Calculated properties

With r2SCAN meta-GGA, we obtain for ZnNi₆Y₁₂ (space group Im-3, No. 204) a G of 24.2 GPa, an elastic modulus (E) of 63.4 GPa, a Poisson ratio (ν) of 0.31, a ρ of 5.44 g cm⁻³, a bulk modulus of elasticity of 55.9 GPa and an A^U of 0.00.
With r²SCAN+rVV10, we obtain for HfBaSb₂ (space group R-3m, No. 166) an absorptive part of the interband relative permittivity at 0.5 eV of 3.3, an absorptive part of the interband relative permittivity at 0.75 eV of 8.5, an absorptive part of the interband relative permittivity at 1 eV of 19, an absorptive part of the interband relative permittivity at 1.25 eV of 20, an absorptive part of the interband relative permittivity at 1.5 eV of 17 and an absorptive part of the interband relative permittivity at 2 eV of 10.
With r²SCAN+rVV10, we obtain for tungstyl chloride (space group Pmc2₁, No. 26) (remark: has imaginary modes) a lowest phonon frequency ω_min (imaginary shown as negative) of -52 cm-1 and a highest lattice vibrational frequency of 1047 cm-1.
With r2SCAN meta-GGA, we obtain for AgTiHf₂C (space group P4/mmm, No. 123) an ωp of 3.11 eV, an rms Fermi velocity ⟨v_F²⟩^(1/2) of 3.96 ×10⁵ m/s and a λ × ρ0 of 21.1 ×10⁻¹⁶ Ω m².
Calculations on Ni₃CrP₄O₁₆ (space group Pm, No. 6) with r²SCAN+U yield a maximum ρλ over the transport axes of 879 ×10⁻¹⁶ Ω m² and a transport spin polarisation of 100 %.
With r2SCAN meta-GGA, we obtain for In₂₁Pd₁₀Th₄ (space group C2/m, No. 12) a ⟨q_Bader⟩(Th) of 1.62 e, a ⟨q_Bader⟩(Pd) of -0.95 e and a ⟨q_Bader⟩(In) of 0.15 e.
Calculations on SnRhV (space group F-43m, No. 216) with r²SCAN shifted to the HSE06 gap yield a RI (long-wavelength limit) of 4.91, an ε∞ of 24.1, a RI at 589 nm of 6.33, an E_onset (direct absorption, α = 1/μm) of 1.67 eV, a calculated absorption onset energy minus bandgap of 0.37 eV and an E_onset (direct absorption, α = 10/μm) of 1.79 eV.
With r²SCAN+SOC, we obtain for ordered Cs₀.₅Rb₀.₅Br₂ (space group C2/m, No. 12) an enthalpy of mixing ΔH_mix from the C2/m end members CsBr₂ and RbBr₂ of 2.935 meV/atom.